Q: What does r2SCAN+rVV10 give for monoclinic barium ditelluride in C2/c?
A: The average partial charge on barium by Bader partitioning is 1.41 e and the average partial charge on tellurium by Bader partitioning is -0.71 e.

Task: estimate the DFT-r2SCAN result for trigonal BaPdPuO$_{6}$ in P$\bar{3}$1c.
Answer: avg. Bader vol. (Ba) 26.3 Å^3, avg. Bader vol. (Pd) 11.2 Å^3, avg. Bader vol. (Pu) 14.0 Å^3 and avg. Bader vol. (O) 15.5 Å^3

Task: estimate the DFT-r2SCAN result for cubic Pt$_{2}$ZrGa in Fm$\bar{3}$m.
Answer: dip position in the reflection spectrum 420 nm and dip reflectance 33 %

Q: What does DFT-r2SCAN give for orthorhombic U$_{2}$Ir$_{3}$Si$_{5}$ in Ibam?
A: The Drude plasma energy ħΩ_p is 1.52 eV, the rms electron group velocity at E$_{F}$ is 1.66 ×10⁵ m/s, the figure of merit ρ$_{0λ}$ is 38.9 ×10⁻¹⁶ Ω m², the minimum plasma energy ħω_p is 1.16 eV, the largest principal value of ω$_{p}$ is 1.88 eV and the ρ$_{0λ}$ along the best axis is 27.8 ×10⁻¹⁶ Ω m².

Q: What does DFT-r2SCAN give for a neutral vacancy on the oxygen sublattice in cubic LaCuO$_{3}$ (O-rich) (remark: Another defect let the crystal relax to a form that is 16 meV per atom lower, so the crystal is unstable at 0 K, and these numbers are for the undistorted form)?
A: The formation energy before relaxation is 2.35 eV and the change in net magnetic moment is 0.0 Bohr magnetons.

Task: estimate the r2SCAN+U result for monoclinic Y$_{2}$MnCrO$_{6}$ in P2$_{1}$/c.
Answer: convex hull distance ΔE$_{hull}$ 26 meV/atom and ρ$_{calc}$ 5.69 g/cm³

Q: What does r2SCAN+rVV10 give for rhombohedral magnesium indium telluride in R$\bar{3}$m?
A: The atomic volume is 34 Å³/atom.

Task: estimate the PBEsol+U result for the (001) surface of MgV2O6 in C2/c (5.4 Å film) (remark: doubtful: it includes the strain energy of another functional's geometry).
Answer: γ$_{surf}$ 0.8 J/m²